First-principles data

Compound	Space group	System	Method	Result
β-berlinite (AlPO4)	-	valence-band holes	HSE06+SOC	highest power factor normalised by the relaxation time at 300 K 23 ×10¹⁰ W/(m K² s); highest power factor normalised by the relaxation time at 600 K 29 ×10¹⁰ W/(m K² s); highest power factor normalised by the relaxation time at 900 K 30 ×10¹⁰ W/(m K² s)
SnCdSe2	Pmmn	-	r2SCAN+rVV10	50th-percentile optical transition energy 2.787 eV
NbCoRh	Ima2	-	DFT-r2SCAN	mean Nb Bader volume 13.3 Å³; mean Co Bader volume 11.7 Å³; mean Rh Bader volume 17.3 Å³
Sc3Cu4Sn2Si2	Immm	-	DFT-r2SCAN	electron occupation of the 5p subshell per tin atom 3.3; tin 5p band centre (filled states only, Fermi level at zero) -2.89 eV; electron occupation of the 3p subshell per silicon atom 3.5; silicon 3p band centre (filled states only, Fermi level at zero) -3.40 eV